We ran r2SCAN on CoTeSe [P2₁3] and found that its ΔHf is -0.23 eV/atom.
We ran r2SCAN + SOC on La₂CrSbO₇ [Imma] and found that its spin magnetisation is 0.24 T.
We ran r2SCAN on InAl₂GaAsBi₃ [Pm] (lattice parameters set to InAl₂GaAsSb₃ values) and found that its mean nearest-neighbor separation is 2.580 Å and its mean distance between the bismuth site and the 4 closest atoms is 2.706 Å.
We ran r2SCAN+D3(BJ) on the (110) surface plane of BiO₂ [C2/c] (10.7 Å thick) and found that its work function is 5.39 eV.
We ran HSE06 on V₂MoO₈ [P2₁/m] and found that its computed Eg^dir is 3.33 eV.
When Li₄PbCoO₆ [C2] is calculated with r2SCAN+U, the magnitude of ms(Co) with SOC is 1.06 Bohr magnetons.
When PrBS₃ [Pna2₁] is calculated with r2SCAN (remark: 4f levels left out), the E_hull is 0.0 meV/atom and the calculated density is 3.95 g/cc.
When Ba₅Sn₂ [Ibam] is calculated with r2SCAN, the avg. Bader charge (Ba) is 0.88 e and the avg. Bader charge (Sn) is -2.21 e.
When CeYGeCl₂ [P3m1] is calculated with r2SCAN+rVV10, the number of electrons in occupied 4s states per Ge atom is 1.3, the Ge 4s-band center vs. VBM (occupied states) is -7.70 eV, the number of electrons in occupied 4p states per Ge atom is 3.2, the Ge 4p-band center vs. VBM (occupied states) is -1.32 eV, the number of electrons in occupied 3p states per Cl atom is 5.4 and the Cl 3p-band center vs. VBM (occupied states) is -5.26 eV.
We ran r2SCAN+rVV10 on ordered AgTe₁.₅S₀.₅ [Cc] and found that its E_hull is 50 meV/atom, its atomisation energy per atom is 2.83 eV/atom, its calculated density is 6.69 g/cc and its ΔEf with SOC is 0.000 eV/atom.
When Ba₃Ir(CN)₃ [P6₃/m] is calculated with HSE06 + SOC, the relaxation-time-normalized electrical conductivity of the undoped crystal parallel to the a axis at 600 K is 0.00015 ×10¹⁸ per Ω m s, the relaxation-time-normalized electrical conductivity of the undoped crystal parallel to the a axis at 900 K is 0.010 ×10¹⁸ per Ω m s, the intrinsic electrical conductivity in the c direction divided by the relaxation time at 600 K is 0.00012 ×10¹⁸ per Ω m s and the intrinsic electrical conductivity in the c direction divided by the relaxation time at 900 K is 0.0082 ×10¹⁸ per Ω m s.
When CsLuHgTe₃ [Cmcm] is calculated with r2SCAN+rVV10, the Hg 5d-band center vs. VBM (occupied states) is -7.24 eV, the number of electrons in occupied 5s states per Te atom is 1.8, the Te 5s-band center vs. VBM (occupied states) is -10.88 eV, the number of electrons in occupied 5p states per Te atom is 4.8 and the Te 5p-band center vs. VBM (occupied states) is -2.10 eV.